MACE-MPA-0 (machine-learned potential) predicts that Nb3In in P4/mmm has a volume of the unit cell of 76.48 Å³, a number of atoms in the cell of 4 and a volume per atom of 19.12 Å³.